DFT results

Crystal, Space group, Theory, Maximum ρλ over the transport axes [×10⁻¹⁶ Ω m²]
La-Ni-Ga compound La3NiGa2, Pnma, r2SCAN meta-GGA, 64.4
Cu-Au-Zn compound Cu3Au4Zn2, C2/m, r2SCAN meta-GGA, 12.0